Simulation summary

Ag2HgSnSeS3 (Cm), valence-band holes
functional: r²SCAN+SOC
remark: The undoped crystal's own electrons and holes change the coefficient by 10 μV/K or more up to 10¹⁸ per cm³ at 300 K, up to 10¹⁹ at 600 K and up to 10²⁰ at 900 K, and the second set's often at heavier doping and lower temperature too. Those values, of which some even have their sign reversed, hang on the gap, and on giving electrons and holes the same relaxation time. r2SCAN usually makes a gap too narrow. HSE06 gives these bands a gap of 0.83 eV
peak relaxation-time-normalized power factor at 300 K with S at least 100 μV K⁻¹ in absolute value: 14 ×10¹⁰ W/(m K² s)

SrP3 (strontium phosphide) (C2/m)
functional: DFT (r2SCAN)
elastic constant C46: 9.6 GPa

Rh-Ni-Pt-Al compound Rh4NiPtAl6 (I4/mmm)
functional: DFT (PBEsol)
lowest optical phonon frequency at Γ (imaginary shown as negative): 89.60 cm^-1

LiPb2B5O10 (P21/m)
functional: DFT (r2SCAN)
hole effective mass at 11° from the a axis: 1.5 m_0
effective mass of holes in the b direction: 2.9 m_0
hole mass 11° off the ab-plane normal: 4.5 m_0

Mg-In-Ga compound Mg2In6Ga (C2/m)
functional: DFT (r2SCAN)
Re(ε) at 633 nm: -36
imaginary part of the dielectric constant at a wavelength of 633 nm: 20

MgBeSe2 (magnesium beryllium selenide) (I-42d)
functional: Boltzmann equation in r²SCAN+rVV10
Wigner coherence term as a fraction of the total lattice thermal conductivity at 300 K (r2SCAN, Boltzmann transport): 0.80 %
κL anisotropy (max/min) at 300 K from the r²SCAN phonon BTE: 1.14
minimum over directions of the lattice thermal conductivity κl at 300 K from r2SCAN Boltzmann transport: 17.01 W m-1 K-1
mean phonon Γ/ω at 300 K (r2SCAN BTE): 0.59 %
direction-averaged lattice contribution to the thermal conductivity at 300 K from Boltzmann transport theory at the r2SCAN level: 18.62 W m-1 K-1

C16H4Br4N4 (P-1), under biaxial strain of +3.6% in the (100) plane
functional: rVV10
remark: doubtful
electron effective mass: 2.76 m_0

LaIrGe, (001) film, about 10 Å thick (on the ordered crystal's own axes), with Y for the outermost La
functional: DFT (LDA)
workfunction: 4.09 eV

Hf3SiO8 (I-42m), interstitial Hf
functional: r²SCAN with HSE06 band edges
remark: further charges may be stable
zero-phonon energy for hole capture at a centre of charge +2: 3.41 eV
Franck-Condon shift dFC for capture of a hole by a center of charge +2: 0.66 eV
mean phonon energy Eph for capture of a hole by the +2 charge state: 70 meV
lower-bound estimate of the Huang–Rhys parameter S for hole trapping in charge state +2: 9.4
crossing-point barrier for nonradiative multiphonon hole capture by the center in charge state +2: 2.89 eV
vertical emission energy for radiative hole capture by the +2 state: 2.75 eV

ZrTiAl4 (F-43m)
functional: DFT (r2SCAN)
EFG tensor eigenvalue Vzz for Zr: 0.00 ×10²¹ V/m²
EFG tensor eigenvalue Vzz for Ti: 0.00 ×10²¹ V/m²
EFG tensor eigenvalue Vzz for Al: 0.41 ×10²¹ V/m²
ηQ(Al): 0.00
magnitude of the Al quadrupole coupling constant: 1.47 MHz
frequency of the uppermost Al NQR line: 0.440 MHz

Sc-Pt compound Sc3Pt4 (R-3)
functional: DFT (r2SCAN)
shear modulus: 32.1 GPa
Young's modulus: 89.8 GPa
Poisson's ratio ν: 0.40
theoretical density: 12.4 g cm⁻³
bulk modulus under hydrostatic loading: 145 GPa
universal anisotropy index (5G_V/GR + KV/KR − 6): 0.68

Ti2GaS (titanium gallium sulfide) (R3m)
functional: BEEF-vdW
heat of formation: -0.81 eV atom⁻¹